First-principles data

HSE06 run on monoclinic Bi₂WO₆ [C2/m] finished: volume of the conventional unit cell = 497.5 Å³, number of formula units Z = 4
r2SCAN run on tetragonal LiGaTe₂ [P4₁2₁2] finished: unit-cell volume = 502.4 Å³, number of formula units Z = 4
PET-MAD-S 1.6 (machine-learned potential) run on monoclinic HfTiGe₂ [P2₁/m] finished: unit cell volume (8 atoms) = 137.3 Å³
HSE06 run on orthorhombic NiAgF₄ [Cmmm] (remark: doubtful: the cells may be in different spin or electronic states, so their differences needn't come from the stated change) finished: cell volume (12 atoms) = 162.2 Å³, volume per atom = 13.52 Å³